- Cs4Zn4As3P (Imm2, no. 44): HSE06 hybrid DFT crystallographic density Dx 4.738 g/cc, nearest-neighbor distance averaged over all atoms 2.888 Å, a-axis lattice constant 4.243 Å, b lattice parameter 23.56 Å, c-axis length 7.354 Å, average distance between P and its 3 nearest neighbours 2.409 Å
- Sn2Se3 (P-3m1, no. 164): optB86b-vdW crystallographic density Dx 6.00 g/cc, formation energy ΔEcp relative to the most competing phases 1 meV atom⁻¹, total density of states (TDOS) at EF 0.39 per eV per atom
- (C5H9N4)(CH3O3S)·H2O (P-1, no. 2): r²SCAN+rVV10 crystallographic density Dx 1.47 g/cc, formation energy ΔEcp relative to the most competing phases 110 meV atom⁻¹, cohesive energy 4.36 eV per atom
- AlIn3O6 (Cm, no. 8): r2SCAN meta-GGA crystallographic density Dx 6.383 g/cc, nearest-neighbor distance averaged over all atoms 1.993 Å, a-axis lattice constant 11.73 Å, b lattice parameter 3.195 Å, c-axis length 6.699 Å, conventional-cell β 104.4 deg
- BiInO2 (R-3m, no. 166): r²SCAN+rVV10 crystallographic density Dx 8.89 g/cc, formation energy ΔEcp relative to the most competing phases 60 meV atom⁻¹, cohesive energy 4.14 eV per atom, total density of states (TDOS) at EF 0.13 per eV per atom
- HfZnNiAl (F-43m, no. 216): r2SCAN meta-GGA crystallographic density Dx 9.299 g/cc, nearest-neighbor distance averaged over all atoms 2.674 Å, a-axis lattice constant 6.174 Å, average distance from the Zn site to its 8 nearest neighbors 2.674 Å
- LiYNiF6 (P42nm, no. 102): r²SCAN+U crystallographic density Dx 3.96 g/cc, formation energy ΔEcp relative to the most competing phases 82 meV atom⁻¹
- La2YPt2 (R-3, no. 148): r2SCAN meta-GGA crystallographic density Dx 9.37 g/cc, formation energy ΔEcp relative to the most competing phases 2 meV atom⁻¹, cohesive energy 5.76 eV per atom, total density of states (TDOS) at EF 0.81 per eV per atom
- NbV2O6 (P21, no. 4): r²SCAN+U crystallographic density Dx 5.02 g/cc, formation energy ΔEcp relative to the most competing phases 6 meV atom⁻¹
- MgAgAuZn2 (Cmcm): r2SCAN meta-GGA crystallographic density Dx 8.76 g/cc
- TiGa2Sn2 (Pn-3m, no. 224): r2SCAN meta-GGA crystallographic density Dx 6.11 g/cc, formation energy ΔEcp relative to the most competing phases 104 meV atom⁻¹, cohesive energy 3.56 eV per atom, total density of states (TDOS) at EF 0.31 per eV per atom
- CaLaMgTaO6 (P21, no. 4): r2SCAN meta-GGA crystallographic density Dx 6.48 g/cc, formation energy ΔEcp relative to the most competing phases -26 meV atom⁻¹, cohesive energy 6.67 eV per atom